## Ni$_{2}$RhS$_{4}$ in #2
r²SCAN results
energy above hull (E$_{hull}$): 44 meV/atom
cohesive energy (E$_{coh}$): 4.29 eV/atom
electronic DOS g(E$_{F}$): 0.30 per eV per atom
unenhanced Sommerfeld coefficient γ: 4.97 mJ/(mol K²)
ρ$_{calc}$: 5.40 g/cm3

## Ba$_{8}$PtAu$_{3}$ in #21
r²SCAN results
energy above hull (E$_{hull}$): 0.0 meV/atom
cohesive energy (E$_{coh}$): 3.30 eV/atom
electronic DOS g(E$_{F}$): 0.73 per eV per atom
unenhanced Sommerfeld coefficient γ: 20.5 mJ/(mol K²)
ρ$_{calc}$: 5.33 g/cm3
formation energy per atom including spin-orbit coupling: -0.595 eV/atom

## MgRhGa$_{4}$ in #51
r²SCAN results
energy above hull (E$_{hull}$): 31 meV/atom
cohesive energy (E$_{coh}$): 3.44 eV/atom
electronic DOS g(E$_{F}$): 0.21 per eV per atom
unenhanced Sommerfeld coefficient γ: 3.06 mJ/(mol K²)
ρ$_{calc}$: 6.66 g/cm3

## LaRh$_{2}$In$_{5}$ in #71
r²SCAN results
energy above hull (E$_{hull}$): 51 meV/atom
cohesive energy (E$_{coh}$): 3.90 eV/atom
electronic DOS g(E$_{F}$): 0.45 per eV per atom
unenhanced Sommerfeld coefficient γ: 8.56 mJ/(mol K²)
ρ$_{calc}$: 8.45 g/cm3

## Ag2CrV2Te6 in C2/m
r²SCAN+rVV10 results
energy above hull (E$_{hull}$): 105 meV/atom
cohesive energy (E$_{coh}$): 3.49 eV/atom
electronic DOS g(E$_{F}$): 0.31 per eV per atom
unenhanced Sommerfeld coefficient γ: 8.0 mJ/(mol K²)
ρ$_{calc}$: 6.50 g/cm3
formation energy per atom including spin-orbit coupling: -0.306 eV/atom

## AgSnSeS in P4mm
r²SCAN+rVV10 results
energy above hull (E$_{hull}$): 102 meV/atom
cohesive energy (E$_{coh}$): 3.38 eV/atom
electronic DOS g(E$_{F}$): 0.30 per eV per atom
unenhanced Sommerfeld coefficient γ: 2.88 mJ/(mol K²)
ρ$_{calc}$: 6.13 g/cm3
formation energy per atom including spin-orbit coupling: -0.267 eV/atom

## Rb$_{2}$Pu$_{3}$Se$_{6}$ in #12
r²SCAN+rVV10 results
energy above hull (E$_{hull}$): 18 meV/atom
cohesive energy (E$_{coh}$): 4.39 eV/atom
electronic DOS g(E$_{F}$): 0.51 per eV per atom
unenhanced Sommerfeld coefficient γ: 13.1 mJ/(mol K²)
ρ$_{calc}$: 6.16 g/cm3
formation energy per atom including spin-orbit coupling: -1.747 eV/atom

## Mg$_{7}$Rh$_{2}$Sn$_{2}$ in #71
r²SCAN results
energy above hull (E$_{hull}$): 68 meV/atom
cohesive energy (E$_{coh}$): 2.97 eV/atom
electronic DOS g(E$_{F}$): 0.32 per eV per atom
unenhanced Sommerfeld coefficient γ: 8.2 mJ/(mol K²)
ρ$_{calc}$: 4.74 g/cm3
formation energy per atom including spin-orbit coupling: -0.302 eV/atom

## AgSn in P63/mmc
r²SCAN results
energy above hull (E$_{hull}$): 99 meV/atom
cohesive energy (E$_{coh}$): 2.97 eV/atom
electronic DOS g(E$_{F}$): 0.36 per eV per atom
unenhanced Sommerfeld coefficient γ: 1.68 mJ/(mol K²)
ρ$_{calc}$: 8.14 g/cm3
formation energy per atom including spin-orbit coupling: 0.101 eV/atom

## Pd$_{5}$In in #65
r²SCAN results
energy above hull (E$_{hull}$): 3 meV/atom
cohesive energy (E$_{coh}$): 4.16 eV/atom
electronic DOS g(E$_{F}$): 0.77 per eV per atom
unenhanced Sommerfeld coefficient γ: 10.86 mJ/(mol K²)
ρ$_{calc}$: 11.49 g/cm3

## SrY$_{3}$Al$_{8}$ in #160
r²SCAN results
energy above hull (E$_{hull}$): 31 meV/atom
cohesive energy (E$_{coh}$): 4.05 eV/atom
electronic DOS g(E$_{F}$): 0.65 per eV per atom
unenhanced Sommerfeld coefficient γ: 18.4 mJ/(mol K²)
ρ$_{calc}$: 3.78 g/cm3

## RhPt$_{2}$Ag in #166
r²SCAN results
energy above hull (E$_{hull}$): 50 meV/atom
cohesive energy (E$_{coh}$): 4.92 eV/atom
electronic DOS g(E$_{F}$): 1.11 per eV per atom
unenhanced Sommerfeld coefficient γ: 10.48 mJ/(mol K²)
ρ$_{calc}$: 16.29 g/cm3
formation energy per atom including spin-orbit coupling: -0.004 eV/atom